DFT results

Compound	Symmetry	Case	Theory	Remark	Result
MgBeSn2As4	I-4	As vacancy	r²SCAN+rVV10 with HSE06 band edges	-	emission width at 300 K (electron capture at charge 0) 0.27 eV
ordered Mg0.5Zn0.5Se	#115	magnesium self-interstitial	r²SCAN+rVV10 with HSE06 band edges	further charges may be stable	emission width at 300 K (hole capture at charge 0) 0.39 eV
Sr4O(SeO3)Se2	#6	sulfur-for-oxygen substitution, Wyckoff 1b, (x, y, z) = (0.67, 0.5, 0.33)	r²SCAN with HSE06 band edges	further charges may be stable	emission width at 300 K (electron capture at charge +1) 0.53 eV
CaSc2O4	#63	calcium-on-scandium antisite defect	r²SCAN with HSE06 band edges	further charges may be stable	emission width at 300 K (electron capture at charge 0) 0.63 eV
cubic ZnIn2S4	Fd-3m	Zn vacancy	r²SCAN with HSE06 band edges	further charges may be stable	emission width at 300 K (hole capture at charge +1) 0.48 eV
In7AlP8	F-43m	P on Al's site	r²SCAN+rVV10 with HSE06 band edges	-	emission width at 300 K (hole capture at charge 0) 0.26 eV
MgSO4	#62	magnesium vacancy	r²SCAN with HSE06 band edges	-	emission width at 300 K (electron capture at charge -1) 1.00 eV
Cu3PSe2S2	Pmn21	Er on Cu's site, site 2a at 0 0.17 0	r²SCAN with HSE06 band edges	further charges may be stable	emission width at 300 K (electron capture at charge +1) 0.28 eV
h-BN	#194	carbon-for-nitrogen substitution	r²SCAN+rVV10 with HSE06 band edges	further charges may be stable	emission width at 300 K (electron capture at charge 0) 0.56 eV
CaTa2O(P4O13)(P2O7)	#12	lanthanum-for-calcium substitution	r²SCAN with HSE06 band edges	further charges may be stable	emission width at 300 K (hole capture at charge 0) 0.77 eV
chalcopyrite-type ZnSiP2	-	silicon vacancy	r²SCAN with HSE06 band edges	further charges may be stable	emission width at 300 K (electron capture at charge +1) 0.38 eV
YAgTe2	P-421m	F on Te's site	r²SCAN+rVV10 with HSE06 band edges	further charges may be stable	emission width at 300 K (hole capture at charge -1) 0.34 eV